Crystal, Space group, System, Theory, "Magnetic ions' share of the states at the poorer edge of the gap by DMFT, taken as 0 if there is no gap or a wide band sets it [%]", Mean lasting moment of the Fe atoms by DMFT [μB]
Fe4Pt2Y, P42/mnm, "double counting: fixed, kelvin: 600", PBEsol+DMFT at 600 K with a fixed double counting, 0.0, 2.4